Task: estimate the DFT (r2SCAN) result for MgCu$_4$Sn intermetallic (F-43m, no. 216).
Answer: unscreened plasma energy of free electrons 4.27 eV, lowest plasmon 13.67 eV, interband onset 0.61 eV, plasmonic quality −ε1/ε2 at 633 nm 0.72, sunlight absorbed by an opaque piece 33 % and daylight through a 10 nm film 14 %

Q: What does DFT (r2SCAN) give for Sr$_2$Ag$_5$Al$_3$ intermetallic (Ibam, no. 72)?
A: The unscreened plasma energy of free electrons is 3.40 eV, the least unscreened plasma energy over polarisations is 2.78 eV, the lowest plasmon is 9.23 eV, the plasmonic quality −ε1/ε2 at 633 nm is 0.73, the sunlight absorbed by an opaque piece is 31 % and the daylight through a 10 nm film is 29 %.